Formula & Space group & Method & Remark & Result \\
\hline
trigonal ZnPtSbO₆ & #163 & r²SCAN & - & unit cell volume (18 atoms) 203.2 Å³ \\
Pt2Ge & Pnma & r²SCAN & - & cell volume 188.0 Å³; number of formula units Z 4 \\
monoclinic AgAu₅In & #8 & GGA-PBEsol & - & unit cell volume 244.4 Å³; number of atoms in the cell 14 \\
hexagonal cesium cadmium bromide & - & GGA-PBEsol & - & volume of the conventional unit cell 337.1 Å³; number of atoms in the cell 10 \\
ordoñezite (zinc antimonate) & - & LDA & - & unit-cell volume (Z = 2) 199.4 Å³ \\
orthorhombic CsPdFeF₅ & #74 & PBE+U & - & unit cell volume (Z = 4) 567.0 Å³ \\
rhombohedral In₅Al₃As₄Sb₄ & #160 & r²SCAN & - & cell volume (hexagonal axes) 1420 Å³; number of formula units Z 3; volume per atom 29.58 Å³ \\
NbVCo2 & P4/mmm & r²SCAN & - & unit cell volume (4 atoms) 53.40 Å³; volume per atom 13.35 Å³ \\
NdCuSn3 & I4mm & HSE12 & not the ground state & volume of the unit cell (10 atoms) 246.9 Å³ \\
orthorhombic Cs₂FeCrS₄ & #44 & r²SCAN & - & cell volume 478.4 Å³; number of formula units Z 2; volume per atom 29.90 Å³ \\
tetragonal SrRhGe₃ & #107 & r²SCAN & - & cell volume (10 atoms) 201.1 Å³ \\
tetragonal Sr₂TiSnO₆ & #87 & optB88-vdW & - & unit-cell volume 256.6 Å³; number of atoms in the cell 20; volume per atom 12.83 Å³ \\
tetragonal ordered Cs₀.₂₅Rb₀.₂₅K₀.₅CaAs & #107 & HSE & - & unit cell volume 841.3 Å³; number of atoms in the cell 24 \\
monoclinic Sc₃SbSe₂ & #15 & r²SCAN & - & volume of the unit cell 529.4 Å³; number of atoms in the cell 24 \\
monoclinic CrTiF₅ & #15 & r²SCAN+rVV10 & - & volume of the unit cell 372.4 Å³; number of atoms in the cell 28 \\
Zr6C5 & C2/m & r²SCAN & - & volume of the conventional unit cell (Z = 2) 314.2 Å³; volume per atom 14.28 Å³ \\
tetragonal AgAl₃ & #123 & GGA-PBE & - & cell volume 67.01 Å³; number of atoms in the cell 4; volume per atom 16.75 Å³ \\
Sn5GeSi2 & Cm & GFN1-xTB (tight binding) & - & volume of the unit cell 465.9 Å³; number of formula units Z 2; volume per atom 29.12 Å³ \\
tetragonal Pd₈Ag & #139 & GGA-PBEsol & - & unit cell volume (Z = 2) 268.0 Å³ \\
CaTiPt2Sn & I-4m2 & LDA & - & volume of the conventional unit cell 197.9 Å³; number of formula units Z 2 \\
hexagonal Zr₄GeCdC₂ & #187 & r²SCAN & - & cell volume 139.9 Å³; number of formula units Z 1 \\
tetragonal CaAg₂Se₄ & #88 & r²SCAN & - & volume of the unit cell (28 atoms) 690.1 Å³ \\
tetragonal Lu₂WO₆ & #121 & r²SCAN+rVV10 & - & conventional cell volume 241.3 Å³; number of atoms in the cell 18 \\
In4AsP3 & Amm2 & r²SCAN & - & volume of the unit cell 422.4 Å³; number of formula units Z 2 \\
Cd(NH3)I2 & Cm & optB86b-vdW & - & cell volume (Z = 2) 289.5 Å³ \\
tetragonal MoCuCo₂ & #123 & GGA-PBE & - & conventional cell volume (4 atoms) 48.09 Å³ \\
monoclinic Tl₂PuCl₆ & #14 & r²SCAN+U & - & unit cell volume (Z = 2) 583.4 Å³; volume per atom 32.41 Å³ \\
Na2NiO2 & C2/m & r²SCAN+rVV10 & - & unit cell volume 113.9 Å³; number of atoms in the cell 10; volume per atom 11.39 Å³ \\
trigonal Mg₃HgZn₄Te₈ & #156 & HSE & - & cell volume 504.5 Å³; number of formula units Z 1 \\
rhombohedral W₄C₃ & #160 & r²SCAN & - & volume of the unit cell (hexagonal axes) 235.5 Å³; number of atoms in the cell 21 \\
orthorhombic Hf₃Ti₃Si₄ & #38 & SOGGA & - & cell volume 321.6 Å³; number of formula units Z 2; volume per atom 16.08 Å³ \\
hexagonal AlSb (aluminum antimonide) & #194 & OFR2 & - & volume of the conventional unit cell (Z = 2) 92.26 Å³ \\